DFT results

F₂O₃Sr₂Ti (P4/nmm) was studied in SevenNet-l3i5 (machine-learned potential), where its cell volume V (16 atoms) equals 232.2 Å³.
Sc₁₇HfB₃₆ (scandium hafnium boride) (R-3m) was studied in r2SCAN, where its cell volume V (hexagonal axes) equals 1626 Å³ and its number of atoms in the cell equals 162.